First-principles data

Q: What does r2SCAN, harmonic, at constant volume give for MgInGaTe$_{4}$ (No. 82)?
A: The harmonic heat capacity at 298 K by r2SCAN is 168.0 J/(mol K).

Q: What does DFT-r2SCAN give for Sc$_{4}$SnAsTe$_{2}$ (No. 10)?
A: The energy above hull is 48 meV/atom, the cohesive energy is 4.60 eV/atom, the states at Fermi level is 0.34 per eV per atom, the unenhanced Sommerfeld coefficient is 6.32 mJ/(mol K²), the density is 5.36 g/cm³ and the formation energy with spin-orbit coupling is -1.247 eV/atom.

Task: estimate the PBEsol+DMFT result for a (0001)-oriented surface of Co (No. 166) (6.7 Å thick film).
Answer: electronic heat capacity coefficient γ 35.99 mJ/(mol K²)

Q: What does DFT-r2SCAN give for Mg$_{11}$Rh$_{4}$In$_{9}$ (No. 65)?
A: The energy above hull is 34 meV/atom, the cohesive energy is 2.89 eV/atom, the states at Fermi level is 0.38 per eV per atom, the unenhanced Sommerfeld coefficient is 21.4 mJ/(mol K²) and the density is 5.94 g/cm³.

Q: What does PBEsol+DMFT give for a (001)-oriented surface of WMoIrAg (No. 51) (9.8 Å thick film)?
A: The electronic heat capacity coefficient γ is 13.116 mJ/(mol K²).

Q: What does PBEsol+DMFT give for L12 AlCo$_{3}$ ((001)-plane biaxial strain: -1.5%)?
A: The electronic heat capacity coefficient γ is 39.644 mJ/(mol K²).

Task: estimate the DFT-PBEsol result for SrIn$_{2}$P$_{2}$ (No. 166).
Answer: entropy at 298.15 K 174.45 J/(mol K)

Task: estimate the PBEsol+DMFT result for CoPt$_{2}$ (No. 189).
Answer: electronic heat capacity coefficient γ 43.20 mJ/(mol K²)

Q: What does PBEsol+DMFT give for Sc$_{3}$Zr$_{3}$MnSb$_{2}$ (No. 189)?
A: The electronic heat capacity coefficient γ is 44.325 mJ/(mol K²).

Q: What does DFT-r2SCAN give for BaLa5In6 (P2/m)?
A: The energy above hull is 44 meV/atom, the cohesive energy is 3.61 eV/atom, the states at Fermi level is 0.70 per eV per atom, the unenhanced Sommerfeld coefficient is 19.8 mJ/(mol K²) and the density is 6.63 g/cm³.

Q: What does DFT-r2SCAN give for CaLaGe (No. 189)?
A: The energy above hull is 31 meV/atom, the cohesive energy is 4.02 eV/atom, the states at Fermi level is 0.21 per eV per atom, the unenhanced Sommerfeld coefficient is 1.50 mJ/(mol K²) and the density is 4.79 g/cm³.

Q: What does DFT-r2SCAN give for Ag$_{2}$Zn$_{8}$Al$_{3}$ (No. 10)?
A: The energy above hull is 91 meV/atom, the cohesive energy is 2.11 eV/atom, the states at Fermi level is 0.23 per eV per atom, the unenhanced Sommerfeld coefficient is 7.2 mJ/(mol K²) and the density is 6.57 g/cm³.